Simulation summary

hexagonal bismuth oxyfluoride (P6₃mc) | r2SCAN meta-GGA | cell volume: 84.60 Å³ | number of atoms in the cell: 6
trigonal MoRb₂F₆ (P-3m1) | DFT (PBEsol) | cell volume (9 atoms): 147.9 Å³ | volume per atom: 16.44 Å³
tetragonal CaSr₄O₅ (I4/m) | r2SCAN+D4 | cell volume: 327.9 Å³ | number of formula units Z: 2
monoclinic KBr₂Cl (P2/m) | PBE0 | cell volume (Z = 1): 151.4 Å³
trigonal Al₃ZnCu₆ (P3m1) | r2SCAN meta-GGA | cell volume: 141.1 Å³ | number of atoms in the cell: 10
orthorhombic Cu₃Mg₂CaAs₃ (Amm2) | HSE06 hybrid DFT | cell volume (18 atoms): 310.3 Å³ | volume per atom: 17.24 Å³
orthorhombic GaAg₃Cs₂Te₄ (Ibam) | r2SCAN+rVV10 | cell volume (40 atoms): 1282 Å³
orthorhombic TcZr₄B₂As (Amm2) | r2SCAN meta-GGA | cell volume: 252.2 Å³ | number of formula units Z: 2 | volume per atom: 15.76 Å³
LaIrSbO6 (P312) | MS-B86bl | cell volume (9 atoms): 127.9 Å³
Ce3Tl (Pm-3m) | DFT (PBEsol) | cell volume: 104.5 Å³ | number of formula units Z: 1
hexagonal Ru₃Pt (P-6m2) | MACE-MPA-0 (machine-learned potential) | cell volume (4 atoms): 57.05 Å³
orthorhombic Zr₂Hf₆Ti (Amm2) | DFT (PBEsol) | cell volume: 377.5 Å³ | number of atoms in the cell: 18
tetragonal chromium nitride (I4/mmm) | MACE-MPA-0 (machine-learned potential) | cell volume: 34.61 Å³ | number of formula units Z: 2 | volume per atom: 8.652 Å³
trigonal ZrMgN₂ (P3m1) | r2SCAN meta-GGA | cell volume (Z = 1): 50.80 Å³ | volume per atom: 12.70 Å³
Mg2OS (Pmmn) | r2SCAN meta-GGA | cell volume (8 atoms): 110.9 Å³ | volume per atom: 13.86 Å³
orthorhombic NiWNa₆As₄ (I222) | r2SCAN+rVV10 | cell volume (Z = 2): 533.0 Å³
orthorhombic calcium bismuth titanate | r2SCAN meta-GGA | cell volume: 1209 Å³ | number of atoms in the cell: 96
monoclinic PbTl₂I₄ (C2/m) | PET-OMat-S (machine-learned potential) | cell volume: 641.4 Å³ | number of atoms in the cell: 14
rhombohedral Ga₂Al₅P₆As (R3m) | GFN1-xTB (tight binding) | cell volume (hexagonal axes, Z = 3): 913.8 Å³
monoclinic InZnTlI₂Br₄ (C2) | DFT-LDA | cell volume (Z = 2): 575.6 Å³
orthorhombic V₂SiO₄ (Pnma) | r2SCAN+U | cell volume: 309.7 Å³ | number of atoms in the cell: 28
NaZnAs (P4/nmm) | DFT-LDA | cell volume (6 atoms): 114.3 Å³
Al54PN53 (R3) | r2SCAN meta-GGA | cell volume (hexagonal axes, Z = 3): 3418 Å³ | volume per atom: 10.55 Å³
hexagonal tantalum diphosphide (P6/mmm) | DFT-LDA | cell volume: 42.55 Å³ | number of atoms in the cell: 3 | volume per atom: 14.18 Å³
kesterite-type copper zinc germanium sulfide | r2SCAN0 | cell volume: 297.8 Å³ | number of atoms in the cell: 16 | volume per atom: 18.61 Å³
monoclinic FeMnS₃ (P2₁/m) | DFT (PBEsol) | cell volume: 141.5 Å³ | number of formula units Z: 2
gray tin (tin) | GFN1-xTB (tight binding) | cell volume: 275.4 Å³ | number of atoms in the cell: 8
RuLuSr₂O₆ double perovskite | r2SCAN meta-GGA | cell volume: 267.8 Å³ | number of atoms in the cell: 20
hexagonal strontium oxide (P6₃/mmc) | optB86b-vdW | cell volume: 80.88 Å³ | number of atoms in the cell: 4
rhombohedral CuNaI₂ (R-3m) | r2SCAN+rVV10 | cell volume (hexagonal axes): 328.0 Å³ | number of atoms in the cell: 12
chalcopyrite CuBS₂ | r2SCANh | cell volume (16 atoms): 224.8 Å³
cubic InAgAuPd (F-43m) | r2SCAN meta-GGA | cell volume: 279.9 Å³ | number of atoms in the cell: 16 | volume per atom: 17.49 Å³